[r²SCAN] monoclinic CrP4 in Cc: volume of the conventional unit cell = 628.0 Å³, number of formula units Z = 8
[PET-OMat-S (machine-learned potential)] tetragonal Ti4RuRh in P4/mmm: unit cell volume = 92.11 Å³, number of atoms in the cell = 6, volume per atom = 15.35 Å³
[LDA] tetragonal Rb3BrI2 in P4/mmm: cell volume V (6 atoms) = 219.0 Å³
[GGA-PBE] CsKNO8Cl in I-4m2: cell volume V = 421.4 Å³, number of formula units Z = 2
[r²SCAN] CaB2C6 in P6/mmm: cell volume V = 103.2 Å³, number of atoms in the cell = 9
[r2SCAN+rVV10] rhombohedral Gd5N in R-3m: unit cell volume (hexagonal axes, Z = 3) = 502.0 Å³
[GGA-PBEsol] orthorhombic Cd4MgTe5 in Imm2: volume of the conventional unit cell = 680.0 Å³, number of formula units Z = 2
[r²SCAN] trigonal Ho8Bi3O8Te in P-3m1: unit cell volume (20 atoms) = 379.0 Å³
[r²SCAN] orthorhombic BaAg2Ga3 in Cmcm: unit cell volume = 525.6 Å³, number of atoms in the cell = 24, volume per atom = 21.90 Å³
[r²SCAN] orthorhombic Co5Ga3 in Cmmm: unit cell volume (16 atoms) = 185.1 Å³, volume per atom = 11.57 Å³
[r²SCAN] SrMgB2O5 in P21: cell volume = 193.7 Å³, number of atoms in the cell = 18, volume per atom = 10.76 Å³
[MS0] tetragonal TiNbMoSi in P4mm: unit-cell volume (4 atoms) = 62.58 Å³
[GGA-PBE] monoclinic Fe2Co2Ni in C2/m: unit-cell volume = 112.7 Å³, number of formula units Z = 2, volume per atom = 11.27 Å³
[PET-OMat-S (machine-learned potential)] rhombohedral K2WBr3I3 in R3m: conventional cell volume (hexagonal axes) = 1051 Å³, number of formula units Z = 3, volume per atom = 38.92 Å³
[GGA-PBEsol] WC-type TaN: cell volume V = 21.26 Å³, number of formula units Z = 1
[GGA-PBEsol] rhombohedral La2Li3Ag in R-3m: cell volume V (hexagonal axes) = 413.3 Å³, number of formula units Z = 3, volume per atom = 22.96 Å³
[r²SCAN] tetragonal Cr2NiRh5 in I4/mmm: volume of the conventional unit cell = 212.3 Å³, number of atoms in the cell = 16
[r²SCAN] Os2Si in Pnma: cell volume (Z = 4) = 160.0 Å³, volume per atom = 13.33 Å³
[TM] hexagonal Zn2C in P6_3/mmc: unit cell volume = 82.02 Å³, number of formula units Z = 2
[r²SCAN] orthorhombic Hg2ZnO3 in Cmc2_1: cell volume = 372.9 Å³, number of formula units Z = 4, volume per atom = 15.54 Å³
[LDA] cubic CsTlCl3 in Fm-3m: unit cell volume (Z = 8) = 1275 Å³
[r²SCAN] ZrNiZn2 in F-43m: unit-cell volume = 235.2 Å³, number of formula units Z = 4
[r2SCAN+U] rhombohedral BaFe2TiO6 in R3m: unit cell volume (hexagonal axes) = 2885 Å³, number of atoms in the cell = 240
[r²SCAN] orthorhombic FePt5Ga2 in Cmmm: unit cell volume = 234.9 Å³, number of atoms in the cell = 16